Calculated properties

- BaYAuTe3 (barium yttrium gold telluride) (P21/m, #11): r²SCAN+rVV10 band centre from the valence band top (filled shells, Te 5s) -11.08 eV, electrons per atom (filled shells, Te 5p) 4.8, band centre from the valence band top (filled shells, Te 5p) -2.57 eV
- Cu4SnPbSe6 (copper tin lead selenide) (Cm, #8): vdW-DF2 volume 27 Å³ per atom